crystal	symmetry	theory	remark	result
CaMgSn2O6	No. 31	DFT-PBEsol	-	volume of the unit cell 234.3 Å³; number of formula units Z 2
Ca2MgPdCd	No. 44	DFT-PBEsol	-	unit cell volume (10 atoms) 247.4 Å³
HfZr3Pb2As2	No. 156	HSEsol	-	unit cell volume 175.5 Å³; number of atoms in the cell 8; volume per atom 21.94 Å³
Cu3Fe(PO4)4	No. 6	r2SCAN+U	-	unit cell volume (24 atoms) 297.1 Å³
Al2Ga2As3Sb	No. 38	WC	-	volume of the unit cell (16 atoms) 390.4 Å³
CoPt2Cu	No. 160	PET-OMat-S (machine-learned potential)	-	cell volume V (hexagonal axes) 165.7 Å³; number of atoms in the cell 12
Sc3Re2Si4	C2/c	DFT-r2SCAN	-	unit cell volume 1166 Å³; number of atoms in the cell 72
Fe2O3	No. 9	DFT-PBE	-	conventional cell volume 301.6 Å³; number of atoms in the cell 20
hcp Sc	P63/mmc	revPBE	-	unit-cell volume 50.88 Å³; number of atoms in the cell 2
B33 CuZr	-	PET-MAD-S 1.6 (machine-learned potential)	-	unit cell volume 140.2 Å³; number of formula units Z 4; volume per atom 17.53 Å³
Ba4Mn3O10	No. 64	DFT-r2SCAN	-	volume of the conventional unit cell (Z = 4) 950.0 Å³
In2Ga2S3Se	No. 8	HSE06+D3(BJ)	-	cell volume V 380.6 Å³; number of atoms in the cell 16
SrMgCdN2	No. 107	DFT (LDA)	-	unit cell volume (10 atoms) 164.6 Å³
MoNAs	No. 12	DFT-HSE06	-	unit cell volume (Z = 4) 162.2 Å³; volume per atom 13.51 Å³
Li5Ag	No. 189	DFT-r2SCAN	-	unit-cell volume (Z = 1) 106.9 Å³
ZrAgInGa	No. 47	DFT-r2SCAN	-	volume of the unit cell 76.64 Å³; number of atoms in the cell 4; volume per atom 19.16 Å³
BiSbSe2Te	No. 160	RPBE+D3	-	volume of the unit cell (hexagonal axes, Z = 3) 455.3 Å³
BiTiSiO5	No. 1	r2SCAN+U+rVV10	-	cell volume 1076 Å³; number of formula units Z 10; volume per atom 13.45 Å³
Ta2VCo2Cu	No. 12	DFT-r2SCAN	-	unit cell volume 158.5 Å³; number of formula units Z 2
ZrTi2Ni	No. 63	DFT-r2SCAN	-	unit cell volume (Z = 4) 270.9 Å³
ordered ZnSe0.5Te0.5	No. 160	SevenNet-l3i5 (machine-learned potential)	-	volume of the unit cell (hexagonal axes) 319.6 Å³; number of atoms in the cell 12; volume per atom 26.64 Å³
MnOsSi4	No. 123	DFT-r2SCAN	-	volume of the conventional unit cell 82.36 Å³; number of formula units Z 1
Pb2AlTaO6	P4/mmm	SevenNet-l3i5 (machine-learned potential)	-	cell volume V (10 atoms) 125.9 Å³
Tl6SeI4	No. 128	revPBE	it relaxed far from the starting structure	cell volume V 1071 Å³; number of atoms in the cell 22; volume per atom 48.68 Å³
Hf2InC MAX phase	-	DFT-r2SCAN	-	volume of the unit cell 140.6 Å³; number of formula units Z 2
LiHf2Co2CuSn2	R3m	DFT-r2SCAN	-	unit cell volume (hexagonal axes) 364.8 Å³; number of formula units Z 3
GeSi3	No. 10	DFT-PBEsol	-	volume of the unit cell 165.0 Å³; number of formula units Z 2
vacancy-ordered double perovskite Cs2TeBr6	No. 225	DFT-PBEsol	-	volume of the unit cell (36 atoms) 1286 Å³; volume per atom 35.71 Å³
Cu2Ta2Se5	No. 149	r2SCAN+rVV10	-	conventional cell volume (54 atoms) 1077 Å³
LuNiC2	No. 38	DFT-PBE	-	cell volume (Z = 2) 93.04 Å³; volume per atom 11.63 Å³
LiSeH	No. 40	DFT-r2SCAN	-	conventional cell volume 220.2 Å³; number of atoms in the cell 12; volume per atom 18.35 Å³
Ag	No. 225	PET-OMat-S (machine-learned potential)	-	cell volume V (4 atoms) 71.44 Å³; volume per atom 17.86 Å³